Computed values

Crystal	Symmetry	Functional	Result
monoclinic ErTb2Tl3Se6	C2/m, No. 12	r2SCAN+rVV10	mean Bader atomic volume of thallium 30.3 Å3; mean Bader atomic volume of terbium 17.0 Å3; mean Bader atomic volume of erbium 15.7 Å3; mean Bader atomic volume of selenium 33.4 Å3
tetragonal BiBa4AsO	I4mm, No. 107	r2SCAN+rVV10	mean Bader atomic volume of barium 29.7 Å3; mean Bader atomic volume of bismuth 61.0 Å3; mean Bader atomic volume of arsenic 49.1 Å3; mean Bader atomic volume of oxygen 16.7 Å3
rhombohedral BiSb2Te4	R-3m, No. 166	r2SCAN+rVV10	mean Bader atomic volume of bismuth 28.3 Å3; mean Bader atomic volume of antimony 27.8 Å3; mean Bader atomic volume of tellurium 36.4 Å3
tetragonal CuPd5Sb	P4/mmm, No. 123	r2SCAN	mean Bader atomic volume of palladium 16.9 Å3; mean Bader atomic volume of copper 11.7 Å3; mean Bader atomic volume of antimony 18.0 Å3